At the SevenNet-0 (machine-learned potential) level, orthorhombic Cu5Ir [Cmmm, orthorhombic] shows a conventional cell volume (12 atoms) of 147.4 Å³.

At the r²SCAN+rVV10 level, Mg2AlSbTe2 [Imm2] shows a conventional cell volume of 383.8 Å³ and a number of formula units Z of 2.

According to HSE06, monoclinic GaAl5Si6P6 [Cm, monoclinic] has a conventional cell volume (36 atoms) of 736.0 Å³.

At the MACE-MPA-0 (machine-learned potential) level, Ca2Pd3AgIn4 [P-4m2] shows a conventional cell volume of 232.3 Å³ and a number of formula units Z of 1.

At the r²SCAN level, tetragonal SnLaBa [I4/mmm, tetragonal] shows a conventional cell volume (Z = 4) of 484.9 Å³.

At the r²SCAN level, NdCoAl2 [Cmcm] shows a conventional cell volume (Z = 4) of 300.3 Å³.

At the r²SCAN level, BaCa3Sc2Ta2O12 [Pn-3] shows a conventional cell volume of 508.8 Å³, a number of atoms in the cell of 40 and a volume per atom of 12.72 Å³.

At the r²SCAN+rVV10 level, rhombohedral RuLiF6 [R-3, rhombohedral] shows a conventional cell volume (hexagonal axes) of 279.8 Å³ and a number of formula units Z of 3.

According to r²SCAN+rVV10, FeTaSe2 [P21/c] has a conventional cell volume (Z = 4) of 321.1 Å³ and a volume per atom of 20.07 Å³.

At the SevenNet-0 (machine-learned potential) level, orthorhombic InZn3Zr2 [Pmm2, orthorhombic] shows a conventional cell volume (6 atoms) of 112.6 Å³.

According to PBE, cubic MoAlF6 [Fm-3m, cubic] has a conventional cell volume (Z = 4) of 468.8 Å³.

According to LDA, L12 Sn3La [Pm-3m, cubic] has a conventional cell volume of 103.2 Å³, a number of atoms in the cell of 4 and a volume per atom of 25.80 Å³.